{"compound": "LaScCu2O4", "space_group": "P-3m1", "method": "DFT (PBEsol)", "atomic volume [Å3/atom]": 15}
{"compound": "tetragonal MgZr₂Rh", "space_group": "P4mm, no. 99", "system": "at 1.5 GPa", "method": "DFT (PBEsol)", "atomic volume [Å3/atom]": 19}
{"compound": "cubic TaRhNi₄", "space_group": "F4̄3m, no. 216", "system": "-1.5% biaxial strain in the (001) plane", "method": "r2SCAN meta-GGA", "atomic volume [Å3/atom]": 12}
{"compound": "CaCu3O4", "space_group": "Pm-3n", "method": "r2SCAN+U", "atomic volume [Å3/atom]": 11}
{"compound": "Ag2VO2(AsO4)", "space_group": "P-1", "method": "r2SCAN meta-GGA", "atomic volume [Å3/atom]": 13}
{"compound": "triclinic C₂₂H₁₈Ag₄N₄O₈", "space_group": "P1̄, no. 2", "method": "r2SCAN+rVV10", "atomic volume [Å3/atom]": 10}
{"compound": "tetragonal Nb₂CoPd₉", "space_group": "I4/mmm, no. 139", "method": "r2SCAN meta-GGA", "atomic volume [Å3/atom]": 15}
{"compound": "tetragonal Fe₇Al", "space_group": "I4/mmm, no. 139", "system": "+3.6% biaxial strain in the (001) plane", "method": "DFT-LDA", "atomic volume [Å3/atom]": 11}
{"compound": "monoclinic Ge₂HfZrO₆", "space_group": "Pm, no. 6", "method": "r2SCAN meta-GGA", "atomic volume [Å3/atom]": 14}
{"compound": "orthorhombic ordered Sn₀.₄Ge₀.₃Si₀.₃", "space_group": "Imm2, no. 44", "method": "GFN1-xTB (tight binding)", "atomic volume [Å3/atom]": 27}
{"compound": "orthorhombic V₂TiMoSi₄", "space_group": "Pmm2, no. 25", "method": "SOGGA", "atomic volume [Å3/atom]": 14}
{"compound": "rhombohedral Cs₂CuNi₃F₁₂", "space_group": "R3̄m, no. 166", "method": "r2SCAN+U", "atomic volume [Å3/atom]": 15}
{"compound": "cubic MgSc₂Ga", "space_group": "Fm3̄m, no. 225", "method": "MS-PBEl", "atomic volume [Å3/atom]": 21}
{"compound": "monoclinic Bi₂AsS₂", "space_group": "C2/m, no. 12", "method": "r2SCAN+rVV10", "atomic volume [Å3/atom]": 26}
{"compound": "LiNO3", "space_group": "R-3c", "method": "r2SCAN meta-GGA", "atomic volume [Å3/atom]": 9}
{"compound": "tetragonal Sc₂Mg₂Rh", "space_group": "I4/mmm, no. 139", "method": "r2SCAN meta-GGA", "atomic volume [Å3/atom]": 21}